At the r2SCAN+D3(BJ)-ATM level, neutral V_Se in As₃Se₂ (space group No. 166) (35-atom supercell, As-rich conditions) shows an E_f of -0.16 eV. At the r2SCAN meta-GGA level, BaNi₂S₃ (space group No. 63) shows an electron effective mass m_n* (density of states) of 5.8 mₑ, a conduction band effective density of states N_c at room temperature of 3.5e+20 cm⁻³, a CB1–CB2 separation within the CBM spin channel of 0.00 eV, a hole effective mass of 1.3 mₑ, an effective hole mass for density of states calculations of 1.9 mₑ and an effective density of states for holes at room temperature of 6.7e+19 cm⁻³. At the r2SCAN with HSE06 band edges level, Fe_Ga in AuGaS₂ (space group No. 9) (at the defect's most favorable μ limit) shows a defect formation energy of the 0 charge state for E_F at the valence band edge of 0.42 eV, a defect formation energy of the -1 charge state for E_F at the valence band edge of 1.18 eV, a defect formation energy of the -2 charge state for E_F at the valence band edge of 3.52 eV and a defect formation energy of the -3 charge state for E_F at the valence band edge of 6.47 eV. According to r2SCAN+U, Sr5Fe3W2O15 (space group I4/m) has a total spin moment (SOC included) of 9.00 μB per formula unit. At the r2SCAN meta-GGA level, K₄Ga₃AlO₈ (space group No. 29) shows a volume of 14.9 A^3/atom. At the GW (G₀W₀@HSE06) level, CuHgInTe₃ (space group No. 8) shows a spectral weight of the quasiparticle peak at the VBM of 0.75 and a QP weight at the CBM of 0.78. At the optB88-vdW level, Cd₂Zn₆S₅Se₃ (space group No. 156) shows a harmonic mean of the directional hole effective masses of 0.409 mₑ. According to r2SCAN0, Y3Sc2Al3O12 (space group Ia-3d) has a calculated bandgap energy of 7.27 eV. Experimentally, it has a band gap of 6.0 eV (garnet, 298 K).